DFT results

crystal, space group, theory, result
tetragonal PbHgCuLiTe4, I-4, DFT (PBEsol), conventional cell volume 504.2 Å³; number of atoms in the cell 16; volume per atom 31.51 Å³
tetragonal CrMoTa4, P4/mmm, DFT (r2SCAN), conventional cell volume (Z = 1) 99.12 Å³
Al2YScO6, P3m1, MACE-MPA-0 (machine-learned potential), conventional cell volume (10 atoms) 109.3 Å³; volume per atom 10.93 Å³
MgZn5S6, Pmm2, DFT (PBEsol), conventional cell volume (12 atoms) 237.1 Å³; volume per atom 19.76 Å³
monoclinic HfPt2Ce8O20, C2, r2SCAN+U, conventional cell volume 821.5 Å³; number of atoms in the cell 62
α-AgSbS2, C2/c, DFT (PBE), conventional cell volume 791.7 Å³; number of atoms in the cell 32
monoclinic In4AsPSb2, Pm, DFT (PBEsol), conventional cell volume 249.8 Å³; number of formula units Z 1
monoclinic SnAg2BaS2Se2, C2, DFT (r2SCAN), conventional cell volume (16 atoms) 431.9 Å³; volume per atom 26.99 Å³
tetragonal Pt2VSi3, P-4m2, PET-OMat-S (machine-learned potential), conventional cell volume 98.47 Å³; number of atoms in the cell 6
rhombohedral Al2In2PAs3, R3m, GFN1-xTB (tight binding), conventional cell volume (hexagonal axes) 572.7 Å³; number of atoms in the cell 24; volume per atom 23.86 Å³
tetragonal Sb2OTe2, P4/nmm, PBE+D3(BJ), conventional cell volume 257.0 Å³; number of atoms in the cell 10; volume per atom 25.70 Å³
K2TaNbO6, P4/mmm, PET-OMat-S (machine-learned potential), conventional cell volume 132.0 Å³; number of formula units Z 1; volume per atom 13.20 Å³